Calculations on AlGa (Cm) with r2SCAN+SOC yield a conventional cell volume of 530.5 Å³ and a number of formula units Z of 12.
Calculations on YSi (P21/m) with PET-MAD-S 1.6 (machine-learned potential) yield a volume of the conventional unit cell (Z = 2) of 86.98 Å³.
Calculations on Mn2MoBr7 (P2/c) with r2SCAN+U+rVV10 yield a volume of the unit cell (Z = 2) of 647.4 Å³.
Calculations on Nb3W (R-3m) with GGA-PBEsol yield a cell volume (hexagonal axes) of 203.1 Å³ and a number of formula units Z of 3.
Calculations on Zr3FeO (Pm-3m) with SCAN+rVV10 (remark: not the ground state) yield a unit cell volume of 84.73 Å³, a number of formula units Z of 1 and a volume per atom of 16.95 Å³.
Calculations on zinc-blende ZnSe (F-43m) with PBE+D3(BJ) yield a conventional cell volume of 180.8 Å³ and a number of formula units Z of 4.
Calculations on V3W2Al (P4/mmm) with GGA-PBEsol yield a conventional cell volume (6 atoms) of 85.07 Å³.
Calculations on CeVO4 (I41/amd) with r2SCAN+U yield a volume of the unit cell of 355.9 Å³ and a number of atoms in the cell of 24.
Calculations on SrMgZnN2 (P2/c) with GGA-PBE yield a unit cell volume (Z = 4) of 284.8 Å³.
With HSE, we obtain for Sr2LaFeO6 (Fm-3m) (remark: not the ground state) a volume of the conventional unit cell (Z = 4) of 563.1 Å³ and a volume per atom of 14.08 Å³.
With AM05, we obtain for CoZnTe2 (P-3m1) a unit cell volume of 78.08 Å³ and a number of formula units Z of 1.
Calculations on LuAgOSe (Ibca) with r2SCAN+rVV10 yield a volume of the unit cell of 559.7 Å³ and a number of atoms in the cell of 32.
Calculations on AgNb2Te4 (Pm) with r2SCAN+rVV10 yield a volume of the conventional unit cell of 181.2 Å³, a number of formula units Z of 1 and a volume per atom of 25.89 Å³.
Calculations on La4N2S3 (Pnnm) with r2SCAN+D3(BJ)-ATM yield a unit cell volume of 421.7 Å³ and a number of atoms in the cell of 18.
Calculations on SrAs2S4 (P1) with r²SCAN yield a cell volume (7 atoms) of 184.5 Å³ and a volume per atom of 26.35 Å³.
With EAM (force field), we obtain for Ta4Co7Ag (R-3m) a unit cell volume (hexagonal axes) of 493.1 Å³ and a number of atoms in the cell of 36.
With r2SCAN+SOC, we obtain for HfZn (P4/mmm) a conventional cell volume (Z = 1) of 35.16 Å³.
Calculations on ordered Sc3Al0.5Ga0.5N (Fm-3m) with MS1 yield a conventional cell volume (40 atoms) of 688.0 Å³.
Calculations on LuCo (Pm-3m) with r²SCAN yield a unit cell volume (Z = 1) of 35.00 Å³ and a volume per atom of 17.50 Å³.
With PET-OMAD-S (machine-learned potential), we obtain for YSc5WO12 (P1) a unit cell volume of 219.7 Å³ and a number of formula units Z of 1.
Calculations on CaRhSn2 (P2_1/m) with HSE yield a conventional cell volume of 176.1 Å³, a number of formula units Z of 2 and a volume per atom of 22.01 Å³.
Calculations on BaSr2MgTe4 (P2/m) with r²SCAN yield a conventional cell volume of 293.5 Å³, a number of atoms in the cell of 8 and a volume per atom of 36.68 Å³.
With r²SCAN, we obtain for Al2Te3Se2 (Cm) a unit cell volume of 425.5 Å³ and a number of formula units Z of 2.
Calculations on Ir3Si4 (R-3m) with r²SCAN yield a unit-cell volume (hexagonal axes, Z = 3) of 320.9 Å³ and a volume per atom of 15.28 Å³.